Calculated properties

Task: estimate the DFT-PBEsol result for Pb7Nb10 (P-31m, No. 162) (-0.8% (0001) biaxial strain).
Answer: near-Fermi-level density of states (DOS, window half-width ≈ 0.4 eV) 0.666 states/eV per atom, strain energy per atom 1.578 meV atom⁻¹ and average of the two in-plane principal stresses (tension taken as positive) -1.473 GPa

Q: What does PET-MAD-S 1.6 (machine-learned potential) give for TiW2Ta3 (P3m1, No. 156)?
A: The lowest zone-center optical phonon frequency (negative if imaginary) is 98.69 cm-1.

Task: estimate the DFT-r2SCAN result for Ir3W2B5 (Imm2, No. 44).
Answer: W 5d contribution to N(EF) in states per eV per W atom 0.44, Ir 5d contribution to N(EF) in states per eV per Ir atom 0.42 and B 2p contribution to N(EF) in states per eV per B atom 0.076

Task: estimate the PET-OMat-S (machine-learned potential) result for ordered CdSnP1.5Sb0.5 (C2, No. 5) (+4.5% biaxial strain in (010), no Poisson relaxation) (remark: without LO-TO splitting).
Answer: highest Γ-point phonon frequency 267 cm-1

Task: estimate the DFT-r2SCAN result for PtIrLa2 (P-3m1, No. 164).
Answer: worst-axis ρ0λ 20.7 ×10⁻¹⁶ Ω m²

Task: estimate the DFT-r2SCAN result for Zn3(AsO4)2 (zinc orthoarsenate) (P2_1/c, No. 14).
Answer: Frohlich constant for electrons 2.40, electron polaron binding energy 110 meV, electron polaron effective mass 0.57 m_0, Fröhlich coupling constant α for holes 5.97 and mean energy of the longitudinal polar phonons 45 meV

Q: What does r2SCAN+rVV10 give for MgZnTeSe (R3m)?
A: The stiffness coefficient c11 is 86.1 GPa, the stiffness coefficient c12 is 38.1 GPa, the stiffness coefficient c13 is 30.7 GPa, the stiffness coefficient c33 is 85.0 GPa, the stiffness coefficient c44 is 15.9 GPa and the stiffness coefficient c14 is -7.0 GPa.

Task: estimate the r2SCAN with spin–orbit coupling result for FeZrGe2 (P4/nmm, No. 129).
Answer: Zr orbital moment for magnetization along the c axis -0.001 μ_B

Task: estimate the DFT-HSE06 result for AgGaO2 (silver gallate) (Pna2_1, No. 33).
Answer: mass loss as O2 in the first decomposition step 3.8 %

Task: estimate the r2SCAN+U result for Cu2Ti3Nb(PO4)6 (R3).
Answer: mass density 3.42 g/cm^3

Q: What does DFT-HSE06 give for Mg2Cs2S3 (C2/m, No. 12)?
A: The theoretical lowest direct bandgap is 3.51 eV and the theoretical band gap with SOC is 3.47 eV.

Q: What does PBEsol, with the gap widened to HSE06's give for perovskite dysprosium orthogallate (remark: 4f levels left out)?
A: The ion-clamped dielectric constant (Eg increased to the HSE06 value) is 4.1 and the static dielectric constant with the band gap corrected to the HSE06 value is 22.6.

Task: estimate the r2SCAN+rVV10 result for C5H5N6NaO (P2_1/c, No. 14).
Answer: elastic shear modulus 9.1 GPa, Young's modulus 23.8 GPa, Poisson's ratio 0.31, mass density 1.74 g/cm^3, B 18.1 GPa and universal anisotropy factor AU 5.2

Q: What does DFT-r2SCAN give for ZnCu3O4 (P-1, No. 2)?
A: The magnetic moment per atom is 0.00 μB per atom.

Task: estimate the DFT-r2SCAN result for PdRhCo3 (Cmcm, No. 63).
Answer: E_form 0.06 eV atom⁻¹

Task: estimate the MS2 result for PrFe4P12 (Im-3).
Answer: C33 342 GPa, C44 122 GPa and C66 122 GPa